First-principles data

At the PBE+D3(BJ) level, BiTe3 (R3m) shows a volume of the unit cell (hexagonal axes) of 388.3 Å³ and a number of atoms in the cell of 12. According to PBE+D3(BJ), HfPtSe<sub>4</sub> (P-3m1) has a cell volume V of 267.1 Å³ and a number of atoms in the cell of 12. At the r²SCAN level, Ag2SnF6 (P-31m) shows a cell volume of 138.1 Å³ and a number of formula units Z of 1. According to r²SCAN, Mg<sub>6</sub>CuAl (Amm2) has a volume of the conventional unit cell of 312.9 Å³, a number of atoms in the cell of 16 and a volume per atom of 19.56 Å³. At the r²SCAN+rVV10 level, ilmenite-type magnesium metastannate (R-3) shows a unit cell volume (hexagonal axes) of 335.7 Å³ and a number of formula units Z of 6. At the GGA-PBEsol level, Sn<sub>3</sub>Si<sub>6</sub>C (Imm2) shows a volume of the conventional unit cell (Z = 2) of 430.6 Å³. At the GGA-PBE level, CaCd<sub>2</sub>ZnO<sub>4</sub> (P3m1) shows a unit cell volume (8 atoms) of 128.3 Å³ and a volume per atom of 16.04 Å³. At the r²SCAN+rVV10 level, BaTaSe<sub>3</sub> (P2<sub>1</sub>/c) shows a unit cell volume of 549.8 Å³ and a number of atoms in the cell of 20. According to GGA-PBE, TiWO<sub>5</sub> (I4mm) has a unit cell volume of 247.4 Å³ and a number of formula units Z of 2. According to vdW-DF3-opt1, Pd5Ge (Cmme) has a volume of the conventional unit cell of 351.7 Å³, a number of formula units Z of 4 and a volume per atom of 14.65 Å³. According to r²SCAN+rVV10, Fr<sub>8</sub>Sb<sub>2</sub>Te (Immm) has a unit cell volume (Z = 2) of 1160 Å³. According to GGA-PBEsol, cinnabar-type mercuric telluride (remark: doubtful) has a unit-cell volume (6 atoms) of 179.7 Å³. At the r²SCAN level, silver aluminum diselenide (Fdd2) shows a unit cell volume of 786.2 Å³ and a number of formula units Z of 8. According to r²SCAN, Ba<sub>2</sub>Y<sub>2</sub>Zn<sub>8</sub>O<sub>13</sub> (Cm) has a volume of the unit cell (Z = 2) of 712.0 Å³. At the rVV10 level, Hf<sub>2</sub>Sb (P4/nmm) shows a volume of the conventional unit cell of 135.8 Å³ and a number of atoms in the cell of 6. At the r²SCAN+U+rVV10 level, CsLiFe<sub>2</sub>Cl<sub>8</sub> (C2/m) shows a conventional cell volume of 676.1 Å³ and a number of formula units Z of 2. According to r²SCAN, Sr<sub>2</sub>TaNbF<sub>14</sub> (Pm) has a unit cell volume of 235.6 Å³ and a number of formula units Z of 1. At the PET-OMat-S (machine-learned potential) level, FePTe (P2<sub>1</sub>/c) shows a unit-cell volume of 200.6 Å³ and a number of atoms in the cell of 12. At the GGA-PBEsol level, Ge<sub>3</sub>Sn (Fm-3m) shows a unit cell volume of 325.1 Å³ and a number of formula units Z of 4. According to GGA-PBEsol, MgLa<sub>2</sub>Zn<sub>3</sub>Al<sub>4</sub> (P-4m2) has a unit cell volume of 202.8 Å³ and a number of formula units Z of 1. According to r²SCAN, V3C2 (R-3c) has a conventional cell volume (hexagonal axes, Z = 6) of 305.1 Å³. According to LDA, PtCuAl (Imm2) has a cell volume of 78.36 Å³ and a number of atoms in the cell of 6. At the r²SCAN level, In<sub>2</sub>Ga<sub>2</sub>N<sub>3</sub>As (Cm) shows a cell volume of 256.1 Å³, a number of atoms in the cell of 16 and a volume per atom of 16.01 Å³. According to r²SCAN, Ca<sub>3</sub>Cu<sub>3</sub>Al<sub>8</sub> (C2/m) has a volume of the unit cell of 514.1 Å³, a number of formula units Z of 2 and a volume per atom of 18.36 Å³.